Calculated properties

Compound  Space group  System  Theory  Remark  Result
DyNiBi  F-43m  holes  HSE06  -  (PF/τ)_max (300 K) 8.2 ×10¹⁰ W/(m K² s); (PF/τ)_max (600 K) 22 ×10¹⁰ W/(m K² s); (PF/τ)_max (900 K) 37 ×10¹⁰ W/(m K² s)
Cu₂ZnSiTeSe₃  No. 8  conduction-band electrons  HSE06 + spin-orbit coupling  -  maximum PF/τ at room temperature with a Seebeck coefficient of at least 100 μV/K in magnitude 3.1 ×10¹⁰ W/(m K² s); maximum PF/τ at 600 K with a Seebeck coefficient of at least 100 μV/K in magnitude 11 ×10¹⁰ W/(m K² s); maximum PF/τ at 900 K with a Seebeck coefficient of at least 100 μV/K in magnitude 25 ×10¹⁰ W/(m K² s)
Cu₂HgSiS₄  No. 31  holes  HSE06 + spin-orbit coupling  -  (PF/τ)_max (300 K) 9.9 ×10¹⁰ W/(m K² s); (PF/τ)_max (600 K) 30 ×10¹⁰ W/(m K² s); (PF/τ)_max (900 K) 49 ×10¹⁰ W/(m K² s)
cubic perovskite cesium magnesium fluoride  -  conduction-band electrons  HSE06 + spin-orbit coupling  -  (PF/τ)_max (300 K) 2.8 ×10¹⁰ W/(m K² s); (PF/τ)_max (600 K) 7.7 ×10¹⁰ W/(m K² s); (PF/τ)_max (900 K) 14 ×10¹⁰ W/(m K² s)
TlCuZrS₃  No. 63  conduction-band electrons  HSE06 + spin-orbit coupling  -  (PF/τ)_max (300 K) 20 ×10¹⁰ W/(m K² s); (PF/τ)_max (600 K) 41 ×10¹⁰ W/(m K² s); (PF/τ)_max (900 K) 59 ×10¹⁰ W/(m K² s)
Sr₆GaN₅  No. 193  holes  r2SCAN + spin-orbit coupling  The undoped crystal's own electrons and holes change the coefficient by 10 μV/K or more up to 10¹⁹ per cm³ at 600 K and up to 10²⁰ at 900 K, and the second set's often at heavier doping and lower temperature too. Those values, of which some even have their sign reversed, hang on the gap, and on giving electrons and holes the same relaxation time. r2SCAN usually makes a gap too narrow. HSE06 gives these bands a gap of 1.17 eV  (PF/τ)_max (300 K) 4.8 ×10¹⁰ W/(m K² s); (PF/τ)_max (600 K) 8.5 ×10¹⁰ W/(m K² s); (PF/τ)_max (900 K) 10 ×10¹⁰ W/(m K² s)
Li5GaS4  P21/m  electrons  HSE06 + spin-orbit coupling  -  (PF/τ)_max (300 K) 5.0 ×10¹⁰ W/(m K² s); (PF/τ)_max (600 K) 14 ×10¹⁰ W/(m K² s); (PF/τ)_max (900 K) 25 ×10¹⁰ W/(m K² s)
HfTiO₄ (hafnium titanate)  No. 18  holes  HSE06 + spin-orbit coupling  -  (PF/τ)_max (300 K) 17 ×10¹⁰ W/(m K² s); (PF/τ)_max (600 K) 38 ×10¹⁰ W/(m K² s); (PF/τ)_max (900 K) 47 ×10¹⁰ W/(m K² s)
Rb₂SiAs₂  No. 72  conduction-band electrons  HSE06 + spin-orbit coupling  -  (PF/τ)_max (300 K) 15 ×10¹⁰ W/(m K² s); (PF/τ)_max (600 K) 38 ×10¹⁰ W/(m K² s); (PF/τ)_max (900 K) 56 ×10¹⁰ W/(m K² s)
Rb₂KBiF₆  No. 225  holes  r2SCAN + spin-orbit coupling  -  (PF/τ)_max (300 K) 15 ×10¹⁰ W/(m K² s); (PF/τ)_max (600 K) 15 ×10¹⁰ W/(m K² s); (PF/τ)_max (900 K) 13 ×10¹⁰ W/(m K² s)
MgTiNi₂Sb₂  No. 122  holes  r2SCAN + spin-orbit coupling  The undoped crystal's own electrons and holes change the coefficient by 10 μV/K or more up to 10¹⁹ per cm³ at 600 K and up to 10²⁰ at 900 K, and the second set's often at heavier doping and lower temperature too. Those values hang on the gap, and on giving electrons and holes the same relaxation time. HSE06 gives these bands a gap of 0.54 eV  (PF/τ)_max (300 K) 14 ×10¹⁰ W/(m K² s); (PF/τ)_max (600 K) 45 ×10¹⁰ W/(m K² s); (PF/τ)_max (900 K) 76 ×10¹⁰ W/(m K² s)
PON (phosphorus oxynitride)  No. 9  conduction-band electrons  r2SCAN + spin-orbit coupling  -  (PF/τ)_max (300 K) 4.6 ×10¹⁰ W/(m K² s); (PF/τ)_max (600 K) 14 ×10¹⁰ W/(m K² s); (PF/τ)_max (900 K) 29 ×10¹⁰ W/(m K² s)
cubic potassium calcium chloride  -  holes  r2SCAN + spin-orbit coupling  -  (PF/τ)_max (300 K) 26 ×10¹⁰ W/(m K² s); (PF/τ)_max (600 K) 47 ×10¹⁰ W/(m K² s); (PF/τ)_max (900 K) 58 ×10¹⁰ W/(m K² s)
Zr2Ni2GaBi  I-42d  electrons  r2SCAN + spin-orbit coupling  The undoped crystal's own electrons and holes change the coefficient by 10 μV/K or more up to 10¹⁸ per cm³ at 600 K and up to 10¹⁹ at 900 K, and the second set's often at heavier doping and lower temperature too. Those values hang on the gap, and on giving electrons and holes the same relaxation time. HSE06 gives these bands a gap of 0.60 eV  (PF/τ)_max (300 K) 14 ×10¹⁰ W/(m K² s); (PF/τ)_max (600 K) 35 ×10¹⁰ W/(m K² s); (PF/τ)_max (900 K) 61 ×10¹⁰ W/(m K² s)
zircon-type samarium arsenate  -  conduction-band electrons  HSE06  -  (PF/τ)_max (300 K) 2.8 ×10¹⁰ W/(m K² s); (PF/τ)_max (600 K) 7.6 ×10¹⁰ W/(m K² s); (PF/τ)_max (900 K) 15 ×10¹⁰ W/(m K² s)
Li₃PrBi₂  No. 164  holes  r2SCAN + spin-orbit coupling  The undoped crystal's own electrons and holes change the coefficient by 10 μV/K or more up to 10²⁰ per cm³ at 300 K, up to 10²⁰ at 600 K and up to 10²⁰ at 900 K, and the second set's often at heavier doping and lower temperature too. Those values, of which some even have their sign reversed, hang on the overlap, and on giving electrons and holes the same relaxation time. r2SCAN can close a real gap. In the DFT code and without spin-orbit coupling, HSE06 gives these bands no gap  (PF/τ)_max (300 K) 2.2 ×10¹⁰ W/(m K² s); (PF/τ)_max (600 K) 8.8 ×10¹⁰ W/(m K² s); (PF/τ)_max (900 K) 19 ×10¹⁰ W/(m K² s)